With r2SCAN, harmonic, at constant volume, we obtain for Ba5Ga6O14 in Cmc21 a harmonic heat capacity at 298 K by r2SCAN of 503 J/(mol K).
With DFT (r2SCAN), we obtain for Sr2MgZn5 in Cmcm a formation energy relative to the convex hull of 73 meV/atom, a cohesive energy of the solid of 1.74 eV/atom, a total DOS at the Fermi energy of 0.58 per eV per atom, a Sommerfeld constant without mass enhancement of 11.04 mJ/(mol K²) and a crystal density of 4.75 g cm⁻³.
With DFT (r2SCAN), we obtain for Hf2TiZnN in P4/mmm a formation energy relative to the convex hull of 102 meV/atom, a cohesive energy of the solid of 5.62 eV/atom, a total DOS at the Fermi energy of 0.47 per eV per atom, a Sommerfeld constant without mass enhancement of 5.55 mJ/(mol K²), a crystal density of 10.25 g cm⁻³ and a formation energy per atom including spin-orbit coupling of -0.885 eV/atom.
With DFT (r2SCAN), we obtain for MgHfWO6 in P42nm a constant-volume heat capacity (Cv, 50 K) of 23.4 J/(mol K), a constant-volume heat capacity (Cv, 100 K) of 63.0 J/(mol K), a constant-volume heat capacity (Cv, 200 K) of 129.6 J/(mol K), a constant-volume heat capacity (Cv, 298 K) of 167.4 J/(mol K), a constant-volume heat capacity (Cv, 600 K) of 206.1 J/(mol K) and a constant-volume heat capacity (Cv, 1000 K) of 217.8 J/(mol K).
With DFT (r2SCAN), we obtain for Cu6InGe in Pmm2 a formation energy relative to the convex hull of 30 meV/atom, a cohesive energy of the solid of 3.69 eV/atom, a total DOS at the Fermi energy of 0.29 per eV per atom, a Sommerfeld constant without mass enhancement of 5.44 mJ/(mol K²) and a crystal density of 9.01 g cm⁻³.
With DFT (r2SCAN), we obtain for perovskite-type NdRh3B a lattice vibrational entropy at 50 K of 14.5 J/(mol K), a lattice vibrational entropy at 100 K of 52.5 J/(mol K), a lattice vibrational entropy at 200 K of 113.5 J/(mol K), a lattice vibrational entropy at 298 K of 155.5 J/(mol K), a lattice vibrational entropy at 600 K of 237.0 J/(mol K) and a lattice vibrational entropy at 1000 K of 299.5 J/(mol K).
Calculations on Ta2VC in P63/mmc (on the lattice of Ta2AlC) with PBEsol+DMFT yield a γ of 17.900 mJ/(mol K²).
With DFT (r2SCAN), we obtain for ordered Ba0.25Sr0.75O in Cmmm a lattice vibrational entropy at 50 K of 5.0 J/(mol K), a lattice vibrational entropy at 100 K of 18.2 J/(mol K), a lattice vibrational entropy at 200 K of 42.2 J/(mol K), a lattice vibrational entropy at 298 K of 59.6 J/(mol K), a lattice vibrational entropy at 600 K of 92.6 J/(mol K) and a lattice vibrational entropy at 1000 K of 117.8 J/(mol K).
Calculations on SrRuIrS6 in P312 with PBEsol+DMFT yield a γ of 16.812 mJ/(mol K²).
With DFT (r2SCAN), we obtain for Mn3FeS6 in R-3 a formation energy relative to the convex hull of 53 meV/atom, a cohesive energy of the solid of 4.00 eV/atom, a total DOS at the Fermi energy of 0.31 per eV per atom, a Sommerfeld constant without mass enhancement of 7.4 mJ/(mol K²) and a crystal density of 3.88 g cm⁻³.
With DFT (r2SCAN), we obtain for NiCu5 in Amm2 a formation energy relative to the convex hull of 29 meV/atom, a cohesive energy of the solid of 3.99 eV/atom, a total DOS at the Fermi energy of 0.43 per eV per atom, a Sommerfeld constant without mass enhancement of 6.12 mJ/(mol K²) and a crystal density of 9.26 g cm⁻³.
Calculations on Ca2TaPt4Ga3 in P-4m2 with DFT (r2SCAN) yield a formation energy relative to the convex hull of 57 meV/atom, a cohesive energy of the solid of 5.19 eV/atom, a total DOS at the Fermi energy of 0.49 per eV per atom, a Sommerfeld constant without mass enhancement of 11.7 mJ/(mol K²), a crystal density of 11 g cm⁻³ and a formation energy per atom including spin-orbit coupling of -0.844 eV/atom.
With PET-OMAD-S (machine-learned potential), we obtain for LaAg2Al3 in P6/mmm an absolute entropy at 298.15 K of 216.06 J/(mol K).
Calculations on CaCoIrGe2 in I-4m2 with DFT (r2SCAN) yield a formation energy relative to the convex hull of 7 meV/atom, a cohesive energy of the solid of 4.90 eV/atom, a total DOS at the Fermi energy of 0.30 per eV per atom, a Sommerfeld constant without mass enhancement of 3.55 mJ/(mol K²), a crystal density of 8.50 g cm⁻³ and a formation energy per atom including spin-orbit coupling of -0.553 eV/atom.
With r2SCAN+rVV10, we obtain for a-(SiO2)0.635(P2O5)0.176(TiO2)0.188 (remark: a learned potential made the glass) a vibrational entropy at 300 K of 1.80 k_B per atom and a phonon zero-point energy of 101 meV/atom.
Calculations on C8H5KO4 in Pca21 with r2SCAN+rVV10 yield a lattice vibrational entropy at 50 K of 29 J/(mol K), a lattice vibrational entropy at 100 K of 76 J/(mol K), a lattice vibrational entropy at 200 K of 157 J/(mol K), a lattice vibrational entropy at 298 K of 223 J/(mol K), a lattice vibrational entropy at 600 K of 394 J/(mol K) and a lattice vibrational entropy at 1000 K of 565 J/(mol K).